Simulation summary

Q: What does r2SCAN+rVV10 give for Cs2MnTe2 (space group Ibam)?
A: The magnetic moment is 0.00 μB per formula unit.

Task: estimate the r2SCAN meta-GGA result for L12 YbIn3.
Answer: magnetic moment 0.00 μB per formula unit

Q: What does r2SCAN meta-GGA give for the erbium cobalt boride ErCoB4 (space group Cmmm, orthorhombic) (remark: 4f moments left out)?
A: The magnetic moment is 0.00 μB per formula unit.

Task: estimate the r2SCAN meta-GGA result for intermetallic MnFe2Co (space group Imm2, orthorhombic) (remark: another spin order may be lower).
Answer: magnetic moment 10.28 μB per formula unit

Task: estimate the r2SCAN meta-GGA result for the strontium osmium oxide Sr7Os4O19 (space group C2/m, monoclinic).
Answer: magnetic moment 0.00 μB per formula unit

Q: What does r2SCAN meta-GGA give for intermetallic Zr6PdAu5 (space group C2/m, monoclinic)?
A: The magnetic moment is 0.00 μB per formula unit.

Task: estimate the r2SCAN meta-GGA result for intermetallic Ti2MoIr (space group Fm-3m, cubic).
Answer: magnetic moment 0.00 μB per formula unit

Q: What does r2SCAN meta-GGA give for LiScAu2 (space group Fm-3m)?
A: The magnetic moment is 0.00 μB per formula unit.

Task: estimate the DFT (PBEsol) result for intermetallic Zr6FeGa2 (space group P-62m, hexagonal).
Answer: magnetic moment 0.00 μB per formula unit

Q: What does r2SCAN meta-GGA give for intermetallic MgVPt6 (space group Fm-3m, cubic)?
A: The magnetic moment is 0.63 μB per formula unit.

Task: estimate the vdW-DF-cx result for ScPo2 (space group P-3m1, trigonal).
Answer: magnetic moment 0.00 μB per formula unit

Task: estimate the r2SCAN+rVV10 result for CsNa2NbS4 (space group I-42m).
Answer: magnetic moment 0.00 μB per formula unit

Q: What does r2SCAN meta-GGA give for the nickel ruthenium germanide Ni3RuGe2 (space group Pmc21, orthorhombic)?
A: The magnetic moment is 0.00 μB per formula unit.

Task: estimate the r2SCAN+rVV10 result for CuGeAs2 (space group I-42d, tetragonal).
Answer: magnetic moment 0.00 μB per formula unit

Q: What does HISS give for hexagonal FeGe (remark: other calculations of this phase find no net moment)?
A: The magnetic moment is 2.78 μB per formula unit.

Q: What does r2SCAN+U+rVV10 give for WOF4 (space group I4/m)?
A: The magnetic moment is 0.00 μB per formula unit.

Task: estimate the r2SCAN+U result for Li24PbMn3Cl32 (space group I4/mmm) (remark: the magnetic order is undecided).
Answer: magnetic moment 5.00 μB per formula unit

Task: estimate the r2SCAN meta-GGA result for the hafnium zirconium boride HfZr2B6 (space group P6/mmm, hexagonal).
Answer: magnetic moment 0.00 μB per formula unit

Task: estimate the r2SCAN meta-GGA result for intermetallic Sc2Cu2Zn (space group Immm, orthorhombic).
Answer: magnetic moment 0.18 μB per formula unit

Q: What does DFT (PBEsol) give for intermetallic Ti2Rh5Cu2Al5 (space group P4mm, tetragonal)?
A: The magnetic moment is 0.15 μB per formula unit.

Task: estimate the DFT (PBE) result for the sodium manganese fluoride NaMnF4 (space group P-1, triclinic).
Answer: magnetic moment 4.00 μB per formula unit

Task: estimate the r2SCAN meta-GGA result for the lanthanum titanium iron oxide LaTi2FeO6 (space group R3, rhombohedral) (remark: another spin order may be lower).
Answer: magnetic moment 3.0 μB per formula unit

Q: What does r2SCAN meta-GGA give for Cr4SiS8 (space group F-43m, cubic)?
A: The magnetic moment is 0.00 μB per formula unit.

Q: What does r2SCAN meta-GGA give for the strontium nickel phosphide SrNi5P2 (space group Immm, orthorhombic) (remark: the magnetic order is undecided)?
A: The magnetic moment is 0.42 μB per formula unit.